{"formula": "Au2Zn2In", "sg": "I4/mmm", "xc": "r2SCAN meta-GGA", "Au 5d partial density of states at the Fermi level per eV per Au atom": 0.073, "Zn 3d partial density of states at the Fermi level per eV per Zn atom": 0.006, "In 5s partial density of states at the Fermi level per eV per In atom": 0.19, "In 5p partial density of states at the Fermi level per eV per In atom": 0.47}
{"formula": "tetragonal BaZnAl3 intermetallic", "sg": "#107", "xc": "r2SCAN meta-GGA", "Ba 5d partial density of states at the Fermi level per eV per Ba atom": 0.42, "Zn 3d partial density of states at the Fermi level per eV per Zn atom": 0.010, "Al 3p partial density of states at the Fermi level per eV per Al atom": 0.33}
{"formula": "orthorhombic Ca3MgAu2 intermetallic", "sg": "#71", "xc": "r2SCAN meta-GGA", "Ca 3d partial density of states at the Fermi level per eV per Ca atom": 0.54, "Au 5d partial density of states at the Fermi level per eV per Au atom": 0.031}
{"formula": "orthorhombic CrNiPt intermetallic", "sg": "#44", "xc": "r2SCAN meta-GGA", "Cr 3d partial density of states at the Fermi level per eV per Cr atom": 0.89, "Ni 3d partial density of states at the Fermi level per eV per Ni atom": 1.11, "Pt 5d partial density of states at the Fermi level per eV per Pt atom": 0.47}
{"formula": "orthorhombic YFeIn4 intermetallic", "sg": "#63", "xc": "r2SCAN meta-GGA", "Y 4d partial density of states at the Fermi level per eV per Y atom": 0.56, "Fe 3d partial density of states at the Fermi level per eV per Fe atom": 1.04, "In 5s partial density of states at the Fermi level per eV per In atom": 0.060, "In 5p partial density of states at the Fermi level per eV per In atom": 0.25}
{"formula": "cubic MgZrPtZn intermetallic", "sg": "#216", "xc": "r2SCAN meta-GGA", "Zr 4d partial density of states at the Fermi level per eV per Zr atom": 1.18, "Pt 5d partial density of states at the Fermi level per eV per Pt atom": 0.21, "Zn 3d partial density of states at the Fermi level per eV per Zn atom": 0.019}
{"formula": "tetragonal Hf8RhPd3 intermetallic", "sg": "#123", "xc": "r2SCAN meta-GGA", "Hf 5d partial density of states at the Fermi level per eV per Hf atom": 0.64, "Rh 4d partial density of states at the Fermi level per eV per Rh atom": 0.63, "Pd 4d partial density of states at the Fermi level per eV per Pd atom": 0.24}
{"formula": "orthorhombic MgHf2In5 intermetallic", "sg": "#55", "xc": "r2SCAN meta-GGA", "Hf 5d partial density of states at the Fermi level per eV per Hf atom": 0.62, "In 5s partial density of states at the Fermi level per eV per In atom": 0.088, "In 5p partial density of states at the Fermi level per eV per In atom": 0.18}
{"formula": "orthorhombic Nb3Mo2Ru intermetallic", "sg": "#65", "xc": "r2SCAN meta-GGA", "Nb 4d partial density of states at the Fermi level per eV per Nb atom": 0.32, "Mo 4d partial density of states at the Fermi level per eV per Mo atom": 0.75, "Ru 4d partial density of states at the Fermi level per eV per Ru atom": 0.48}
{"formula": "tetragonal Ca2RhIr3Sn4 intermetallic", "sg": "#115", "xc": "r2SCAN meta-GGA", "Ca 3d partial density of states at the Fermi level per eV per Ca atom": 0.32, "Rh 4d partial density of states at the Fermi level per eV per Rh atom": 0.35, "Ir 5d partial density of states at the Fermi level per eV per Ir atom": 0.48, "Sn 5s partial density of states at the Fermi level per eV per Sn atom": 0.045, "Sn 5p partial density of states at the Fermi level per eV per Sn atom": 0.37}
{"formula": "hexagonal BaAg3Ga2 intermetallic", "sg": "#191", "xc": "r2SCAN meta-GGA", "Ba 5d partial density of states at the Fermi level per eV per Ba atom": 1.36, "Ag 4d partial density of states at the Fermi level per eV per Ag atom": 0.067, "Ga 4s partial density of states at the Fermi level per eV per Ga atom": 0.10, "Ga 4p partial density of states at the Fermi level per eV per Ga atom": 0.58}
{"formula": "hexagonal Y6FeSn2 intermetallic", "sg": "#189", "xc": "r2SCAN meta-GGA", "Y 4d partial density of states at the Fermi level per eV per Y atom": 0.33, "Fe 3d partial density of states at the Fermi level per eV per Fe atom": 0.20, "Sn 5s partial density of states at the Fermi level per eV per Sn atom": 0.005, "Sn 5p partial density of states at the Fermi level per eV per Sn atom": 0.12}